Calculated properties

Sb7O6F3 in R3m; r²SCAN+rVV10; density 5.08 g/cm3; decomposition energy (negative if stable) 182 meV/atom; cohesive energy (E_coh) 3.79 eV/atom
LaSbTe3 in Cmcm; r²SCAN+rVV10; density 6.41 g/cm3; decomposition energy (negative if stable) 71 meV/atom; cohesive energy (E_coh) 3.86 eV/atom
Mg4VO5 in C2/m; r²SCAN+U; density 4.00 g/cm3; decomposition energy (negative if stable) 4 meV/atom
amorphous (TiO2)0.491(Al2O3)0.17(HfO2)0.339; r²SCAN+rVV10 (remark: a learned potential made the glass); density 5.519 g/cm3; modulus of elasticity in tension 142.487 GPa; average cation CN 5.614; mean bond length 1.969 Å; formation energy relative to the pure elements -3.398 eV/atom
LaScRh in P4/nmm; DFT-r2SCAN; density 6.637 g/cm3; mean NN distance 2.650 Å; length of lattice vector a 4.696 Å; c lattice constant 6.506 Å; mean bond length between the Rh site and its 5 nearest neighbours 2.725 Å
Li4CaGe4 in Cmmm, ISPIN = 1; DFT-r2SCAN; density 3.45 g/cm3; cohesive energy (E_coh) 2.91 eV/atom; DOS at EF 0.299 per eV per atom
GeNb2Mo2S8 in Cmce; r²SCAN+rVV10; density 4.72 g/cm3; decomposition energy (negative if stable) 22 meV/atom; cohesive energy (E_coh) 5.19 eV/atom
BaCaFe4O7 in Cc; r²SCAN+U; density 4.67 g/cm3; decomposition energy (negative if stable) 32 meV/atom
MgCoC in P2/m; DFT-r2SCAN; density 3.54 g/cm3; decomposition energy (negative if stable) 69 meV/atom; cohesive energy (E_coh) 4.61 eV/atom; DOS at EF 0.42 per eV per atom
Mn16O31N in Fmm2; r²SCAN+U; density 5.19 g/cm3; decomposition energy (negative if stable) 58 meV/atom
Y12Ni6Ge in Im-3; DFT-r2SCAN; density 5.48 g/cm3; decomposition energy (negative if stable) 25 meV/atom; cohesive energy (E_coh) 4.63 eV/atom; DOS at EF 0.89 per eV per atom
Zr4WMo3B4N4 in Pmm2; DFT-r2SCAN; density 8.68 g/cm3; decomposition energy (negative if stable) -4 meV/atom; cohesive energy (E_coh) 6.97 eV/atom; DOS at EF 0.20 per eV per atom
GdSc3O6 in P63/m; DFT-r2SCAN; density 4.94 g/cm3; decomposition energy (negative if stable) 37 meV/atom; cohesive energy (E_coh) 7.11 eV/atom
SrAg2InGe in Imm2; DFT-r2SCAN; density 6.978 g/cm3; mean NN distance 2.796 Å; length of lattice vector a 4.343 Å; cell parameter along the b axis 4.549 Å; c lattice constant 11.82 Å; mean bond length between the In site and its 4 nearest neighbours 2.780 Å
Rb2K4CdP2Te in R-3m; DFT-r2SCAN; density 2.57 g/cm3; decomposition energy (negative if stable) 12 meV/atom; cohesive energy (E_coh) 2.19 eV/atom
rock-salt SnP in Fm-3m; DFT-r2SCAN; density 5.812 g/cm3; mean NN distance 2.776 Å; length of lattice vector a 5.551 Å; mean bond length between the Sn site and its 6 nearest neighbours 2.776 Å; vs expt.: density 5.86 g/cm³ (NaCl type, high-pressure phase quenched to ambient, powder X-ray diffraction), a = 5.536 Å (NaCl type, high-pressure phase quenched to ambient, powder X-ray diffraction)
CrNiSi2 in Pnma; DFT-r2SCAN; density 5.54 g/cm3; decomposition energy (negative if stable) 96 meV/atom; cohesive energy (E_coh) 4.65 eV/atom; DOS at EF 0.34 per eV per atom
Mn2FeAl in Imm2; DFT-r2SCAN; density 6.18 g/cm3; decomposition energy (negative if stable) 25 meV/atom; cohesive energy (E_coh) 3.84 eV/atom; DOS at EF 0.42 per eV per atom
MgSO3·5H2O in P1; r²SCAN+rVV10; density 1.83 g/cm3; decomposition energy (negative if stable) 44 meV/atom; cohesive energy (E_coh) 3.86 eV/atom
Sm2MgS4 in Fd-3m; r²SCAN+rVV10; density 4.18 g/cm3; decomposition energy (negative if stable) 90 meV/atom
In2Al5N4 in P3m1; DFT-r2SCAN; density 4.52 g/cm3; decomposition energy (negative if stable) 135 meV/atom; cohesive energy (E_coh) 4.86 eV/atom; DOS at EF 0.14 per eV per atom
Rb2PtAs2 in Cmcm; r²SCAN+rVV10; density 5.73 g/cm3; decomposition energy (negative if stable) -10 meV/atom; cohesive energy (E_coh) 3.38 eV/atom
LaAu3Al4 in P4/mmm; DFT-r2SCAN; density 8.76 g/cm3; decomposition energy (negative if stable) 0 meV/atom; cohesive energy (E_coh) 4.26 eV/atom; DOS at EF 0.43 per eV per atom
MgFe7Co24 in Pm-3m; DFT-r2SCAN; density 8.48 g/cm3; decomposition energy (negative if stable) 116 meV/atom; cohesive energy (E_coh) 4.60 eV/atom; DOS at EF 0.54 per eV per atom
Mg2OsRuO8 in P2; DFT-r2SCAN; density 6.004 g/cm3; mean NN distance 1.891 Å; length of lattice vector a 4.578 Å; cell parameter along the b axis 5.616 Å; c lattice constant 5.037 Å; cell angle beta (conventional cell) 92.14 °
Ba2MnPtO6 in P-3m1; r²SCAN+U; density 7.12 g/cm3
BiMg2ScO6 in R3; DFT-r2SCAN; density 5.75 g/cm3; decomposition energy (negative if stable) 5 meV/atom; cohesive energy (E_coh) 5.16 eV/atom
Ir2Co2SiGe in P4/nmm, 2/2 superlattice; DFT-r2SCAN; density 12.94 g/cm3; mean NN distance 2.371 Å; length of lattice vector a 3.604 Å; c lattice constant 11.92 Å; mean nearest-neighbour (NN) distance of silicon for a coordination number of 9 2.452 Å; mean nearest-neighbour (NN) distance of germanium for a coordination number of 9 2.491 Å
Pt2Hf8N7 in R3m; DFT-r2SCAN; density 14.67 g/cm3; decomposition energy (negative if stable) 106 meV/atom; cohesive energy (E_coh) 7.32 eV/atom; DOS at EF 0.28 per eV per atom
SrAu2O4 in I41/a; DFT-r2SCAN; density 9.22 g/cm3; decomposition energy (negative if stable) -220 meV/atom; cohesive energy (E_coh) 4.10 eV/atom
AuIn in Fm-3m; DFT-r2SCAN; density 11.32 g/cm3; decomposition energy (negative if stable) 61 meV/atom; cohesive energy (E_coh) 3.13 eV/atom; DOS at EF 0.33 per eV per atom
amorphous W76Zr24; DFT-r2SCAN (remark: a learned potential made the glass; some cells are partly ordered); density 14.9 g/cm3